Compound	Space group	Method	Remark	Total magnetic moment per formula unit [μB]
Tl-2234 (Tl-2234)	-	r2SCAN+U	-	0.00
L21 Ru2VSi	-	optB88-vdW	in its own antiferromagnetic order	0.00
ScCoC2	P4/nmm	DFT (PBE)	-	0.00
AgInCr4Se8	F-43m	DFT (r2SCAN)	-	12.00
YRh6As4	P-6m2	DFT (r2SCAN)	-	0.00
tungsten ditelluride (WTe2)	Pnma	r2SCAN+D4	-	0.00
mercuric chromate (HgCrO4)	Cmcm	r2SCAN+rVV10	-	0.00
Fe2B2O5	P-1	AM05	in its own antiferromagnetic order	0.00
Sr2MnCoO6	Fm-3m	optB88-vdW	-	4.91
titanium dioxide (TiO2)	I4/mmm	DFT (r2SCAN)	-	0.00
niobium pentoxide (Nb2O5)	P1	DFT (r2SCAN)	-	0.00
Fe3GaAl2	P4/mmm	PBEsol+SOC	doubtful; other calculations of this phase find no net moment	2.03
SnNbO4	Cm	hybrid DFT (HSE06)	-	0.00
TcCuAl2	P4/mmm	DFT (r2SCAN)	-	0.00
Mg7WBe8Si16P32	I-4	DFT (r2SCAN)	-	0.00
VSi3C4	P3m1	rev-vdW-DF2	-	0.50